Crystal; Space group; Method; Remark; Result
NiV; Pm-3m; HSE06; another spin order may be lower; magnetic moment per formula unit 3.0 μB
rhombohedral Mg2InCr3S8; R-3m, #166; r2SCAN; -; total magnetic moment 0.00 μB/formula unit
tetragonal Fe2CoNi9; P4/mmm, #123; SCAN+rVV10; -; total spin moment per formula unit 14.55 μB
orthorhombic Ti3C2; Immm, #71; r2SCAN; -; magnetic moment per formula unit 0.00 μB
tetragonal Ti3PdAg2; P4/mmm, #123; r2SCAN; another spin order may be lower; magnetic moment 3.04 μB/formula unit
rhombohedral NaCd4As3; R-3m, #166; PBE; -; net magnetic moment per formula unit 0.00 μB
monoclinic K3Sr2PdO6; C2/m, #12; r2SCAN; -; total magnetic moment 1.00 μB per formula unit
orthorhombic K2HfS3; Cmc21, #36; r2SCAN; -; net moment 0.00 μB/formula unit
cubic LaCu4Ag; F-43m, #216; r2SCAN; -; net magnetic moment 0.00 μB per formula unit
orthorhombic ZrWN2; Pnma, #62; r2SCAN; -; magnetic moment 0.00 μB per formula unit
Ag2RuBr6; R-3; r2SCAN+rVV10; -; net moment 2.00 μB/formula unit
tetragonal Rb3W2Co4As6; I4/mmm, #139; r2SCAN; the magnetic order is undecided; magnetic moment per formula unit 0.00 μB